Computed values

rhombohedral NaRh(CO₃)₂ in R-3 by r²SCAN shifted to the HSE06 gap => direct optical absorption onset E_onset at 1 μm⁻¹ 3.98 eV, theoretical blueshift of the absorption onset from the bandgap 0.07 eV, direct optical absorption onset E_onset at 10 μm⁻¹ 4.25 eV, absorption coefficient at 589 nm from direct transitions 0.00 per μm, ideal solar cell efficiency η (thickness L = 0.5 μm, direct absorption) 0.0 %
rhombohedral BaPd₂Al in R-3m by DFT-r2SCAN => reflectivity (450 nm) 44 %, reflectivity (550 nm) 48 %, reflectivity (633 nm) 56 %, reflectivity (650 nm) 59 %
cubic MgHg₃Se₄ in P-43m, Mg_Hg, defect formation energy minimized over growth conditions by r²SCAN+rVV10 with HSE06 band edges => E_form at the VBM (q = +2) 0.71 eV, E_form at the VBM (q = 0) -0.01 eV
trigonal Ga₂NP in P3m1 by DFT-PBEsol => ΔHf -0.25 eV/atom
monoclinic Sc₂Pd₂Si in C2/c by DFT-r2SCAN => elastic tensor component C44 51.8 GPa, elastic tensor component C55 43.2 GPa, elastic tensor component C66 65.5 GPa, elastic tensor component C15 -26.4 GPa, elastic tensor component C25 4.9 GPa, elastic tensor component C35 10.8 GPa
rhombohedral Ta₂CoAl₃ in R-3m, -0.5% [11-20] uniaxial strain by DFT-PBEsol => atomic volume 14.4 A^3/atom
cubic LiAlMo₄O₈ in F-43m by r²SCAN+U => atomic volume 11.5 A^3/atom
rhombohedral AuScO₂ in R-3m by DFT-r2SCAN => specific heat cv at 298 K 0.292 J/g·K
orthorhombic Na₂VBr₄ in Cmmm by r²SCAN + SOC => V orbital moment for magnetization along the a axis -0.006 μB, mL(V) with spins along the c direction -0.007 μB
Sb(0001) on Mo2N(001) (anti-anatase structure) by r²SCAN+rVV10 => work of separation W_sep 1.41 J/m², contact angle θ 0 deg, interfacial distance 2.35 Å
triclinic CuAu₂F₈ in P-1 by r²SCAN+rVV10 => theoretical energy band gap of an isolated layer 1.10 eV, theoretical lowest spin-allowed direct gap of the isolated layer 1.11 eV, theoretical monolayer band gap with spin-orbit coupling 1.10 eV
MnSO4·H2O in C2/c by DFT-HSE06 => theoretical smallest valence-to-conduction band separation at the same k-point 5.70 eV
In2Ti2O7 in C2/m, interstitial O by DFT-HSE06 => ε(+2/+1) − Ev 0.96 eV, Ec − ε(+2/+1) 3.90 eV, ε(+1/0) − Ev 1.27 eV, Ec − ε(+1/0) 3.60 eV, ε(0/-2) − Ev 2.90 eV, Ec − ε(0/-2) 1.96 eV
monoclinic La₂AgPtO₆ in C2/m by DFT-r2SCAN => average electron effective mass 8.80 m0
rhombohedral La₂AgZn₁₆ in R3m by DFT-r2SCAN => bulk modulus B0 88 GPa
triclinic C₂₂H₁₈N₄O₂ in P-1 by r²SCAN+rVV10 => mean Bader basin volume V_Bader of C 10.1 Å^3, mean Bader basin volume V_Bader of H 5.5 Å^3, mean Bader basin volume V_Bader of O 16.6 Å^3, mean Bader basin volume V_Bader of N 15.0 Å^3
tetragonal AgAuGa₂Te₄ in I-4 by r²SCAN+rVV10 => 4d-projected electron count per Ag site in the occupied bands 9.9, VBM-referenced center of mass of the occupied Ag 4d partial DOS -4.25 eV, 5d-projected electron count per Au site in the occupied bands 9.8, VBM-referenced center of mass of the occupied Au 5d partial DOS -3.91 eV, 4s-projected electron count per Ga site in the occupied bands 1.2, VBM-referenced center of mass of the occupied Ga 4s partial DOS -7.48 eV
orthorhombic SiTe₂ in Ibam by r²SCAN+rVV10 shifted to the HSE06 gap => refractive index na at 589 nm 3.00, refractive index nb at 589 nm 3.13, index of refraction along c at a wavelength of 589 nm 3.63
orthorhombic LaGdO₃ in Pnma, site: Gd by r²SCAN+U, at the ground state's structure => estimated depth of the Ce³⁺ 5d level below the conduction band edge 0.60 eV
monoclinic CuGa₂Al in P2₁/m by DFT-r2SCAN => ρλ product along the least favorable axis 16.5 ×10⁻¹⁶ Ω m²
anatase TiO₂ in I4₁/amd, Asᵢ diffusion, net charge +5 by DFT-r2SCAN => migration energy (Em) for three-dimensional transport 1.75 eV
Nb₃Al₂C (110) (P4₁32) on HfO₂ (110) (Fm-3m) by r²SCAN+rVV10 with HSE06 band edges (remark: this method failed a lab check: a barrier's change between two metals on one substrate) => Schottky barrier Φn 1.22 eV, Schottky barrier Φp 4.21 eV
triclinic C₁₆H₁₆N₂S₄ in P-1 by optB88-vdW => theoretical direct band gap 1.919 eV
Ca2IrGa3 in R-3m by DFT-r2SCAN => modulus of the gallium nuclear quadrupole coupling e²Qq/h 31.9 MHz, highest nuclear quadrupole resonance frequency of gallium 16.1 MHz
triclinic C₁₄H₂₈CoN₂O₁₂ in P-1 by r²SCAN+U+rVV10 => elastic tensor component C44 3.6 GPa, elastic tensor component C55 12.1 GPa, elastic tensor component C66 3.5 GPa, elastic tensor component C14 -1.0 GPa, elastic tensor component C15 2.0 GPa, elastic tensor component C16 2.5 GPa
triclinic C₁₄H₁₇ClN₂O₃ in P-1 by r²SCAN+rVV10 => average electron effective mass 4.60 m0
orthorhombic Sc₆InGa₂ in Immm by DFT-r2SCAN => imaginary part of the interband dielectric function at 0.5 eV 35, imaginary part of the interband dielectric function at 0.75 eV 39, imaginary part of the interband dielectric function at 1 eV 41, imaginary part of the interband dielectric function at 1.25 eV 38, imaginary part of the interband dielectric function at 1.5 eV 26, imaginary part of the interband dielectric function at 2 eV 15
tetragonal Th₂AlH₄ (101) in I4/mcm, H termination above Th by DFT-r2SCAN => mean in-plane tensile surface stress 0.5 N/m
monoclinic Na₄FePtO₆ in C2, calculated at 300 K by r²SCAN+U => frequency at 50% cumulative lattice thermal conductivity for 100 nm grains 87 cm-1, frequency at 90% cumulative lattice thermal conductivity for 100 nm grains 226 cm-1
rhombohedral SnTa₃(PO₄)₆ in R3 by DFT-r2SCAN => total spin magnetic moment with spin-orbit coupling 0.92 μB per formula unit
cubic TlVN₂ in Fd-3m by DFT-PBEsol => lowest q = 0 optical phonon frequency ν_opt (minus sign if imaginary) -159.7 cm-1, refractive index difference ne − no 0.000
orthorhombic ZnScCrS₄ in Imma, calculated at 600 K by DFT-r2SCAN => frequency at which the normalised accumulated lattice thermal conductivity reaches 50% 48 cm-1, frequency at which the normalised accumulated lattice thermal conductivity reaches 90% 140 cm-1